First-principles data

Formula & Symmetry & Method & Remark & Result \\
\hline
Nb2O5 & I-4 & r2SCAN meta-GGA & - & cell volume (70 atoms) 962.5 Å³; volume per atom 13.75 Å³ \\
Mg2CdGe4O7 & R3m & MACE-MPA-0 (machine-learned potential) & - & unit cell volume (hexagonal axes) 693.7 Å³; number of formula units Z 3 \\
monoclinic PdPt5Al6 & C2/m & DFT (PBEsol) & - & unit cell volume (Z = 2) 342.8 Å³ \\
rock-salt lead selenide & - & PET-OMAD-S (machine-learned potential) & - & unit cell volume (8 atoms) 227.5 Å³ \\
rhombohedral Sr3La4O9 & R3 & r2SCAN meta-GGA & - & unit cell volume (hexagonal axes, Z = 3) 893.3 Å³ \\
orthorhombic NdMg4Ga2 & Cmmm & r2SCAN meta-GGA & - & unit-cell volume (Z = 2) 311.5 Å³ \\
orthorhombic ordered Ba0.5Sr0.5TiO3 & Amm2 & SevenNet-l3i5 (machine-learned potential) & - & volume of the conventional unit cell 258.9 Å³; number of atoms in the cell 20 \\
monoclinic NaLiTiO3 & C2/c & r2SCAN meta-GGA & - & conventional cell volume 270.5 Å³; number of formula units Z 4 \\
rhombohedral MgLa2SnO6 & R-3 & PET-OMAD-S+D3(BJ) (machine-learned potential) & - & unit-cell volume (hexagonal axes, Z = 3) 382.9 Å³ \\
tetragonal CaAl2Se4 & I-4 & SOGGA & doubtful: it relaxed to a cell whose proportions differ from the given one's by over 8% & unit-cell volume (14 atoms) 346.1 Å³ \\
tetragonal SmMg3Rh2Hg2 & P4/mmm & r2SCAN meta-GGA & - & volume of the conventional unit cell 303.8 Å³; number of atoms in the cell 16; volume per atom 18.99 Å³ \\
cubic NiCuGaAl & F-43m & r²SCAN+rVV10 & - & cell volume (16 atoms) 195.4 Å³ \\
cubic Ga2Zr6SO & Fm-3m & r2SCAN meta-GGA & - & unit-cell volume 772.7 Å³; number of atoms in the cell 40 \\
tetragonal Tl2CuAuI6 & I4/mmm & PET-OMAD-S (machine-learned potential) & - & cell volume V 701.3 Å³; number of atoms in the cell 20; volume per atom 35.06 Å³ \\
rhombohedral Sb2Te3 & R-3m & rev-vdW-DF2 & - & unit cell volume (hexagonal axes) 491.1 Å³; number of formula units Z 3 \\
tetragonal CsSc4FeOsTe2 & P4/mmm & r2SCAN meta-GGA & - & unit cell volume 242.8 Å³; number of atoms in the cell 9; volume per atom 26.98 Å³ \\
tetragonal Mn4Po3Se & I-42m & r2SCAN meta-GGA & - & volume of the conventional unit cell 509.1 Å³; number of formula units Z 2 \\
tetragonal Li2TiTaAl4 & P4/mmm & r2SCAN meta-GGA & - & unit cell volume (8 atoms) 122.2 Å³ \\
tetragonal CrCoAl & I4mm & MACE-MPA-0 (machine-learned potential) & doubtful: it relaxed to a cell whose proportions differ from the given one's by over 8% & unit cell volume (6 atoms) 70.64 Å³ \\
B3 aluminum phosphide & - & DFT (PBEsol) & - & cell volume V 163.8 Å³; number of atoms in the cell 8 \\
rhombohedral CuGe4P3 & R3m & DFT (PBE) & - & unit cell volume (hexagonal axes) 502.1 Å³; number of formula units Z 3 \\
monoclinic CsFeF3 & C2/c & r²SCAN+U & - & cell volume 980.4 Å³; number of atoms in the cell 60 \\
Hf2Sb3Te & P21/m & r²SCAN+rVV10 & - & unit cell volume (12 atoms) 291.8 Å³ \\
rutile TiO2 & P42/mnm & PBE+U & - & volume of the unit cell 65.87 Å³; number of atoms in the cell 6 \\
monoclinic Al5N2SbP2 & Cm & SCAN+rVV10 & - & cell volume 333.2 Å³; number of formula units Z 2; volume per atom 16.66 Å³ \\
GaAlSe3 & R32 & DFT (PBEsol) & - & cell volume (hexagonal axes, 30 atoms) 625.1 Å³; volume per atom 20.84 Å³ \\
monoclinic Cs2KRbTeSe5 & Cm & PET-OMAD-S (machine-learned potential) & - & volume of the unit cell 679.8 Å³; number of formula units Z 2 \\
hexagonal LiClF2 & P63/mmc & PET-MAD-S 1.6 (machine-learned potential) & - & cell volume V 107.4 Å³; number of formula units Z 2 \\
cubic ZrRhNiZn & F-43m & HSE06 hybrid DFT & - & unit cell volume 236.1 Å³; number of formula units Z 4 \\
orthorhombic ordered Ta0.5Nb0.5Pt4 & Cmmm & PET-OMAD-S (machine-learned potential) & - & unit-cell volume (20 atoms) 307.6 Å³ \\
antifluorite sodium oxide & - & DFT-LDA & - & unit cell volume 157.9 Å³; number of atoms in the cell 12 \\
Mn3FeAl4 & P4/mmm & SevenNet-0 (machine-learned potential) & - & unit cell volume (8 atoms) 99.48 Å³; volume per atom 12.44 Å³ \\